crystal & symmetry & system & functional & result \\
\hline
As2Se3 & R-3m & temperature: 600, doping: 20 & DFT (r2SCAN) & transport effective mass of electrons for n = 10²⁰ cm⁻³ at 600 K 0.26 m₀; N_v*K* for electrons (n = 10²⁰ cm⁻³, T = 600 K) 4.7; (S²σ)_max for electron doping along the highest-PF axis (CRTA, τ = 10 fs, T = 600 K) 56.7 μW/(cm K²); best-to-worst-axis S²σ ratio at 600 K, at the electron concentration that maximises the best-axis S²σ 2.2; complexity factor N_v*K* at a hole doping level of 10²⁰ cm⁻³ and T = 600 K 7.8; thermoelectric power factor (PF) anisotropy ratio, best/worst axis, with hole doping optimised for the best axis (T = 600 K) 1.3 \\
CsPbSb & Imm2 & temperature: 600, doping: 20 & DFT (r2SCAN) & transport effective mass of electrons for n = 10²⁰ cm⁻³ at 600 K 0.90 m₀; N_v*K* for electrons (n = 10²⁰ cm⁻³, T = 600 K) 5.5; (S²σ)_max for electron doping along the highest-PF axis (CRTA, τ = 10 fs, T = 600 K) 91.5 μW/(cm K²); hole conductivity effective mass m*_c (p = 10²⁰ cm⁻³, T = 600 K) 0.52 m₀; complexity factor N_v*K* at a hole doping level of 10²⁰ cm⁻³ and T = 600 K 5.5; doping-optimized p-type power factor along the most favorable axis at 600 K for a 10 fs scattering time 125.2 μW/(cm K²) \\